compound; space group; theory; O 2p orbital occupancy per atom; occupied O 2p band center relative to the valence band maximum [eV]
CoMnSeO6; C2/c; r2SCAN+U; 4.9; -3.64